Computed values

Sr3AlAs3 [Cmce, orthorhombic], free holes
functional: HSE06 with spin–orbit coupling
maximum power factor divided by relaxation time at 300 K: 6.2 ×10¹⁰ W/(m K² s)
maximum power factor divided by relaxation time at 600 K: 15 ×10¹⁰ W/(m K² s)
maximum power factor divided by relaxation time at 900 K: 21 ×10¹⁰ W/(m K² s)

Ag2ZnGeS4 [Pmn21], electrons
functional: r²SCAN with spin–orbit coupling
maximum power factor divided by relaxation time at 300 K: 1.7 ×10¹⁰ W/(m K² s)
maximum power factor divided by relaxation time at 600 K: 4.7 ×10¹⁰ W/(m K² s)
maximum power factor divided by relaxation time at 900 K: 10 ×10¹⁰ W/(m K² s)

rock-salt lutetium monobismuthide [Fm-3m, cubic], conduction-band electrons
functional: HSE06 with spin–orbit coupling
maximum power factor divided by relaxation time at 300 K: 1.1 ×10¹⁰ W/(m K² s)
maximum power factor divided by relaxation time at 600 K: 4.4 ×10¹⁰ W/(m K² s)
maximum power factor divided by relaxation time at 900 K: 9.8 ×10¹⁰ W/(m K² s)

CdAl4As4S [R3m, rhombohedral], free holes
functional: HSE06 with spin–orbit coupling
maximum power factor divided by relaxation time at 300 K: 3.6 ×10¹⁰ W/(m K² s)
maximum power factor divided by relaxation time at 900 K: 29 ×10¹⁰ W/(m K² s)

Sc2O2S (scandium oxysulphide) [P6_3/mmc, hexagonal], conduction-band electrons
functional: HSE06 with spin–orbit coupling
maximum power factor divided by relaxation time at 300 K: 7.3 ×10¹⁰ W/(m K² s)
maximum power factor divided by relaxation time at 600 K: 20 ×10¹⁰ W/(m K² s)
maximum power factor divided by relaxation time at 900 K: 34 ×10¹⁰ W/(m K² s)

In2(C2O4)(SeO3)2·4H2O [P-1, triclinic], conduction-band electrons
functional: r²SCAN with spin–orbit coupling
remark: The electrons are so heavy that they may hop rather than move in bands, which the calculation assumes
maximum power factor divided by relaxation time at 300 K: 5.1 ×10¹⁰ W/(m K² s)
maximum power factor divided by relaxation time at 600 K: 4.9 ×10¹⁰ W/(m K² s)
maximum power factor divided by relaxation time at 900 K: 3.9 ×10¹⁰ W/(m K² s)

ZnCl2 (zinc dichloride) [P4_2/nmc, tetragonal], free holes
functional: HSE06 with spin–orbit coupling
maximum power factor divided by relaxation time at 300 K: 13 ×10¹⁰ W/(m K² s)
maximum power factor divided by relaxation time at 600 K: 34 ×10¹⁰ W/(m K² s)
maximum power factor divided by relaxation time at 900 K: 51 ×10¹⁰ W/(m K² s)

Na2BeB2O5 [C2/c, monoclinic], free holes
functional: r²SCAN with spin–orbit coupling
remark: The holes are so heavy that they may hop rather than move in bands, which the calculation assumes
maximum power factor divided by relaxation time at 300 K: 12 ×10¹⁰ W/(m K² s)
maximum power factor divided by relaxation time at 600 K: 15 ×10¹⁰ W/(m K² s)
maximum power factor divided by relaxation time at 900 K: 15 ×10¹⁰ W/(m K² s)

tetragonal perovskite barium titanium oxide, conduction-band electrons
functional: HSE06 with spin–orbit coupling
maximum power factor divided by relaxation time at 300 K: 9.3 ×10¹⁰ W/(m K² s)
maximum power factor divided by relaxation time at 600 K: 23 ×10¹⁰ W/(m K² s)
maximum power factor divided by relaxation time at 900 K: 37 ×10¹⁰ W/(m K² s)

MgHfPd2Bi2 [I-42d], holes
functional: HSE06 with spin–orbit coupling
maximum power factor divided by relaxation time at 300 K: 4.1 ×10¹⁰ W/(m K² s)
maximum power factor divided by relaxation time at 600 K: 12 ×10¹⁰ W/(m K² s)
maximum power factor divided by relaxation time at 900 K: 27 ×10¹⁰ W/(m K² s)

BaNb2V2O11 [R-3m, rhombohedral], free holes
functional: HSE06 with spin–orbit coupling
maximum power factor divided by relaxation time at 300 K: 9.5 ×10¹⁰ W/(m K² s)
maximum power factor divided by relaxation time at 600 K: 24 ×10¹⁰ W/(m K² s)
maximum power factor divided by relaxation time at 900 K: 34 ×10¹⁰ W/(m K² s)

β-sodium metagallate, conduction-band electrons
functional: r²SCAN with spin–orbit coupling
maximum power factor divided by relaxation time at 300 K: 2.5 ×10¹⁰ W/(m K² s)
maximum power factor divided by relaxation time at 600 K: 7.0 ×10¹⁰ W/(m K² s)
maximum power factor divided by relaxation time at 900 K: 13 ×10¹⁰ W/(m K² s)